Simulation summary

1. NbS3-HP (space group P21/m): r2SCAN+rVV10 S_vib(50 K) 5.6 J/(mol K), S_vib(100 K) 22.4 J/(mol K), S_vib(200 K) 62.4 J/(mol K), S_vib(298 K) 94.8 J/(mol K), S_vib(600 K) 159.2 J/(mol K), S_vib(1000 K) 208.8 J/(mol K)